Computed values

With PET-MAD-S 1.6 (machine-learned potential), we obtain for ZnCu<sub>2</sub>GeTeSe<sub>3</sub> (space group Cm) a cell volume V of 369.9 Å³, a number of atoms in the cell of 16 and a volume per atom of 23.12 Å³.
With r2SCAN, we obtain for brannerite-type V<sub>2</sub>ZnO<sub>6</sub> (space group C2/m) a cell volume V (18 atoms) of 200.3 Å³.
Calculations on Ag<sub>7</sub>Au<sub>4</sub>Sb (space group C2/m) with r2SCAN yield a cell volume V of 432.9 Å³ and a number of atoms in the cell of 24.
With r2SCAN, we obtain for MgBa<sub>2</sub>Ge<sub>2</sub> (space group Cmcm) a cell volume V (Z = 4) of 615.4 Å³.
With PBEsol, we obtain for Cu<sub>2</sub>YBaGe<sub>2</sub> (space group P-3m1) a cell volume V of 128.4 Å³ and a number of atoms in the cell of 6.
Calculations on K4HgP2 (space group R-3m) with r2SCAN+rVV10 yield a cell volume V (hexagonal axes) of 734.2 Å³, a number of formula units Z of 3 and a volume per atom of 34.96 Å³.
With r2SCAN, we obtain for PbHg3S2Se2 (space group Fmm2) a cell volume V (Z = 4) of 957.3 Å³.
With r2SCAN, we obtain for SnGeSi8 (space group Cm) a cell volume V (20 atoms) of 431.8 Å³ and a volume per atom of 21.59 Å³.
Calculations on GeSiO<sub>4</sub> (space group C222<sub>1</sub>) with PBEsol yield a cell volume V of 351.4 Å³ and a number of formula units Z of 4.
With RPBE, we obtain for Fe<sub>3</sub>Ge (space group Fm-3m) a cell volume V (16 atoms) of 195.5 Å³.
Calculations on CaBaZr2O6 (space group P4/mmm) with MACE-MPA-0 (machine-learned potential) yield a cell volume V of 149.0 Å³ and a number of atoms in the cell of 10.
With r2SCAN, we obtain for TaKO<sub>2</sub>Cl<sub>2</sub> (space group P4/mmm) a cell volume V of 124.4 Å³ and a number of formula units Z of 1.
With r2SCAN+rVV10, we obtain for CuAl2-type Mo<sub>2</sub>B a cell volume V (Z = 4) of 144.8 Å³.
Calculations on SnCu<sub>5</sub>Mg (space group P4/mmm) with PBEsol yield a cell volume V of 102.0 Å³ and a number of formula units Z of 1.
With r2SCAN, we obtain for Al<sub>3</sub>VZr<sub>2</sub> (space group R-3m) a cell volume V (hexagonal axes) of 322.0 Å³, a number of atoms in the cell of 18 and a volume per atom of 17.89 Å³.
With PBE+D3(BJ), we obtain for Sb<sub>4</sub>SSe<sub>2</sub>Te<sub>3</sub> (space group Cm) a cell volume V (20 atoms) of 566.4 Å³.